formula & space group & method & remark & result \\
\hline
WNb & #11 & r2SCAN+SOC & - & volume of the unit cell 67.10 Å³; number of atoms in the cell 4 \\
K2NiF4-type Sr$_2$ZrO$_4$ & - & r²SCAN & - & volume of the unit cell 216.4 Å³; number of formula units Z 2 \\
VPtNi & Imm2 & CHGNet 0.3.0 (machine-learned potential) & - & volume of the unit cell (Z = 2) 78.98 Å³ \\
Hf$_4$Fe$_6$CoGe$_6$ & #229 & GGA-PBE & - & volume of the unit cell 486.9 Å³; number of formula units Z 2 \\
Cu$_2$TiAs$_2$ & #164 & SG4 & - & volume of the unit cell 77.86 Å³; number of formula units Z 1; volume per atom 15.57 Å³ \\
Nb$_2$MoWSe$_8$ & #6 & GFN1-xTB (tight binding) & doubtful: it relaxed to a cell whose proportions differ from the given one's by over 8% & volume of the unit cell 220.1 Å³; number of atoms in the cell 12 \\
PtAgCu2 & Fm-3m & GGA-PBEsol & - & volume of the unit cell 216.6 Å³; number of formula units Z 4 \\
L12 Fe3Pt & Pm-3m & r²SCAN & - & volume of the unit cell (4 atoms) 52.56 Å³ \\
L10 FeNi & #123 & r²SCAN & - & volume of the unit cell 22.32 Å³; number of formula units Z 1 \\
LiOH·H$_2$O & #8 & r2SCAN+rVV10 & - & volume of the unit cell 177.4 Å³; number of formula units Z 4 \\
ICl & #62 & r2SCAN+D4 & - & volume of the unit cell (Z = 4) 264.7 Å³ \\
Ta2O5 & Cmmm & r²SCAN & - & volume of the unit cell 193.0 Å³; number of formula units Z 2; volume per atom 13.79 Å³ \\
MgPd$_2$Sn & #225 & PBEsol+D3(BJ)-ATM & - & volume of the unit cell 255.3 Å³; number of atoms in the cell 16 \\
cubic perovskite KCdF$_3$ & - & PET-MAD-S 1.6 (machine-learned potential) & - & volume of the unit cell (5 atoms) 83.79 Å³ \\
NaTaOH$_3$ & #2 & PET-OMat-S (machine-learned potential) & - & volume of the unit cell (12 atoms) 140.6 Å³ \\
K2NaBP2 & C2/m & r2SCAN+rVV10 & - & volume of the unit cell 637.4 Å³; number of atoms in the cell 24 \\
Cd$_3$GeS$_3$Te & #38 & GGA-PBEsol & - & volume of the unit cell (Z = 2) 404.7 Å³ \\
Ni$_4$Al$_3$Ge & #229 & GGA-PBEsol & - & volume of the unit cell 188.4 Å³; number of formula units Z 2 \\
CuIn$_2$ & #12 & GGA-PBEsol & - & volume of the unit cell (Z = 2) 119.1 Å³ \\
Ni$_2$H & #166 & MACE-MPA-0 (machine-learned potential) & - & volume of the unit cell (hexagonal axes) 71.09 Å³; number of formula units Z 3; volume per atom 7.899 Å³ \\
MgV$_2$S$_4$ & #12 & r²SCAN & doubtful: a missing or small moment may come from starting with too little spin, or none & volume of the unit cell 232.1 Å³; number of atoms in the cell 14 \\
PdCuSn & #129 & GGA-PBEsol & - & volume of the unit cell 98.33 Å³; number of formula units Z 2 \\
C$_{30}$H$_{38}$N$_6$O$_4$ & #2 & r2SCAN+rVV10 & - & volume of the unit cell 664.6 Å³; number of atoms in the cell 78 \\
Ti$_3$Bi & #223 & r²SCAN & - & volume of the unit cell 148.1 Å³; number of formula units Z 2; volume per atom 18.52 Å³ \\
β-Li2TiO3 & C2/c & r²SCAN & - & volume of the unit cell (48 atoms) 421.9 Å³ \\
CaYCu$_4$ & #216 & r2SCAN-L & - & volume of the unit cell (24 atoms) 409.6 Å³; volume per atom 17.06 Å³ \\
TaW$_2$Ge$_6$ & #21 & PET-OMat-S (machine-learned potential) & - & volume of the unit cell (18 atoms) 284.1 Å³ \\
BaCu$_3$In & #107 & r²SCAN & - & volume of the unit cell 214.1 Å³; number of formula units Z 2 \\
Hf2ZrTiO8 & P-42m & PET-OMat-S (machine-learned potential) & - & volume of the unit cell 131.5 Å³; number of formula units Z 1 \\
KAu$_3$S$_2$ & #164 & r2SCAN+rVV10 & - & volume of the unit cell 152.6 Å³; number of atoms in the cell 6; volume per atom 25.44 Å³ \\
Mn$_2$Zn$_5$ & #15 & r²SCAN & - & volume of the unit cell 395.6 Å³; number of formula units Z 4 \\
HfN & #194 & r²SCAN & - & volume of the unit cell 46.03 Å³; number of atoms in the cell 4; volume per atom 11.51 Å³ \\